{"formula": "Bi2Pb3Se6", "sg": "R-3m", "xc": "rev-vdW-DF2", "cell volume (hexagonal axes, 33 atoms) [Å³]": 994.2}
{"formula": "As6Hf4PbSi", "sg": "I-42m", "xc": "DFT-LDA", "unit cell volume [Å³]": 448.1, "number of formula units Z": 2}
{"formula": "Cu6GeZn", "sg": "P-6m2", "xc": "PET-OMAD-S (machine-learned potential)", "conventional cell volume (Z = 1) [Å³]": 95.82}
{"formula": "MoPt2-type CrNi2", "sg": "Immm", "xc": "r²SCAN", "conventional cell volume [Å³]": 66.60, "number of atoms in the cell": 6, "volume per atom [Å³]": 11.10}
{"formula": "BaCuMgSe3", "sg": "Cmcm", "xc": "r²SCAN", "unit cell volume [Å³]": 582.2, "number of formula units Z": 4, "volume per atom [Å³]": 24.26}
{"formula": "AgGa2Zn5", "sg": "I4/mmm", "xc": "r²SCAN", "cell volume (16 atoms) [Å³]": 252.5, "volume per atom [Å³]": 15.78}
{"formula": "Al2WZn", "sg": "I-4m2", "xc": "PET-MAD-S 1.6 (machine-learned potential)", "unit cell volume (Z = 2) [Å³]": 116.4, "volume per atom [Å³]": 14.56}
{"formula": "Be2GeO7Tm2", "sg": "P-421m", "xc": "r²SCAN", "cell volume V (Z = 2) [Å³]": 253.7}